Computed values

| Compound | Space group | Method | Remark | Magnetic moment per formula unit [μB] |
|---|---|---|---|---|
| MnFeCo₆ | Amm2 | r2SCAN | - | 17.69 |
| SnGeO4 | I41md | r2SCAN | - | 0.00 |
| Al₄GeSe₃S | P1 | r2SCAN+rVV10 | - | 0.00 |
| Sc8Mn3SnN2 | Amm2 | HISS | another spin order may be lower | 8.62 |
| LaRh2As | Pnma | r2SCAN+rVV10 | - | 0.00 |
| B2 NiAl | - | r2SCAN | - | 0.00 |
| Li₂Mg₃BeIn₂Te₈ | P1 | r2SCAN+rVV10 | - | 0.00 |
| LaZnSbO | P4/nmm | PBE | - | 0.00 |